Computed values

FeTaTe2 (space group P21/c) / r²SCAN+rVV10 / resistivity × MFP, worst axis: 227 ×10⁻¹⁶ Ω m² / current spin polarization: 89 %
MnNbF6 (space group Fm-3m, No. 225), neutral point defect V_{F}, F-rich conditions / r²SCAN+U / defect formation enthalpy ΔHf: 5.80 eV
perovskite LaTmO3, point defect La_{Tm} / r²SCAN with HSE06 band edges (remark: further charges may be stable) / zero-phonon line energy E_ZPL for capture of a hole by the defect with charge -1: 5.42 eV / relaxation energy E_rel (hole capture, initial charge -1): 1.35 eV / average phonon energy for hole capture in charge state -1: 41 meV / emission peak energy for radiative hole capture in charge state -1: 4.07 eV / photoluminescence linewidth at room temperature for recombination of a valence-band hole with the defect in charge state -1: 0.68 eV
MoRu7 (space group P-6m2, No. 187) / r2SCAN / highest phonon energy ħω_max: 33 meV
W2Co3Pt4 (space group C2/m, No. 12) / r2SCAN / ΔHf: -0.15 eV/atom
Mg3Rh3Ge (space group R-3m, No. 166), point defect In_{Mg}, 1 in every 12 substituted / PBEsol / D(E) averaged from about 0.4 eV below to about 0.4 eV above EF: 0.281 states/eV per atom
Sc2MoO6 (space group P42/mnm), (110) surface, ending in O over 2 O / r2SCAN / E_surf: 0.89 J/m²
Ag2Al2Te3Se (space group C2), interstitial H / r²SCAN+rVV10 with HSE06 band edges / ε(1+/1-) − Ev: 0.81 eV / Ec − ε(1+/1-): 1.26 eV
Ga4SnO7 (space group Pmn21) / r2SCAN / calculated bandgap: 3.13 eV
KSrFeCmO6 (space group F-43m, No. 216) / r²SCAN+U / imaginary dielectric function ε2 (interband only) at 3 eV: 4.9 / imaginary dielectric function ε2 (interband only) at 5 eV: 1.5
CoAuZn6 (space group P4/mmm, No. 123) / r2SCAN / resistivity × MFP, worst axis: 41.0 ×10⁻¹⁶ Ω m²
sulfur substituted for germanium or silicon at the interface of Si0.75Ge0.25 grown on Si(110), 0.6×10¹⁴ cm⁻² / r2SCAN (remark: the alloy is an ordered stand-in) / E_seg (from bulk Si): -0.10 eV / segregation energy from bulk Si0.75Ge0.25: 0.04 eV
La3Ni4Ge2Si2 (space group Immm, No. 71) / r2SCAN / Ge 4s electron count per atom (filled states): 1.4 / barycentre of the filled part of the Ge 4s band referenced to the Fermi energy: -8.42 eV / Ge 4p electron count per atom (filled states): 3.1 / barycentre of the filled part of the Ge 4p band referenced to the Fermi energy: -2.35 eV / Si 3p electron count per atom (filled states): 3.1 / barycentre of the filled part of the Si 3p band referenced to the Fermi energy: -3.19 eV
a-Ge25Se70S5 / r²SCAN+rVV10 (remark: a learned potential made the glass) / mass per unit volume: 3.960 g/cc / elastic modulus: 11.950 GPa / mean coordination number ⟨r⟩: 2.507 / bond length averaged over all bonds: 2.364 Å / formation energy per atom (E_form): -0.149 eV/atom
Rb3SbCl6 (space group P21/c) / r²SCAN+rVV10 / formation energy relative to the convex hull: 22 meV per atom / cohesive energy: 3.15 eV/atom / crystal density: 2.96 g/cc / energy of formation including the spin-orbit interaction: -1.832 eV/atom
molybdenum sulfoselenide (MoSeS) (space group P-3m1, No. 164), point defect V_{S} / r²SCAN+rVV10 with HSE06 band edges / zero-phonon line energy E_ZPL for capture of a hole by the defect with charge -1: 0.94 eV / relaxation energy E_rel (hole capture, initial charge -1): 0.06 eV / emission peak energy for radiative hole capture in charge state -1: 0.88 eV / photoluminescence linewidth at room temperature for recombination of a valence-band hole with the defect in charge state -1: 0.13 eV
BAl2P2As (space group P3m1, No. 156) / PET-MAD-S 1.6+D3(BJ) (machine-learned potential) / lowest optical phonon frequency at Γ (imaginary shown as negative): 85.73 cm^-1
Mn5Hg3S8 (space group P3m1, No. 156) / EV93 (remark: not the ground state) / maximum site-projected spin moment: 4.425 Bohr magnetons
Sc6P5Cl (space group C2/m, No. 12) / r2SCAN / real permittivity ε′ at 633 nm: 9.2 / imaginary part of the dielectric function at 633 nm: 7.4
Y2Au3Zn9 (space group Cmcm, No. 63) / r2SCAN / Y-site Vzz: -0.86 ×10²¹ V/m² / Y quadrupolar asymmetry parameter ηQ: 0.20
YMgAlGe2 (space group P3m1, No. 156) / r2SCAN / real permittivity ε′ at 633 nm: 12 / imaginary part of the dielectric function at 633 nm: 17
tetragonal Nd2O2Te (103) deposited on orthorhombic LaYO3 (100) / r²SCAN+rVV10 with HSE06 band edges (remark: 4f levels left out) / valence band offset of Nd2O2Te with respect to LaYO3: 2.46 eV / conduction band offset of Nd2O2Te with respect to LaYO3: -1.72 eV
MnGeTeO6 (space group P312) / r²SCAN+U / effective mass of holes in the a–b plane: 11 m₀ / hole effective mass along c: 18 m₀
(100)-oriented K2V3O8 fresnoite surface / r2SCAN / E_surf: 0.67 J/m²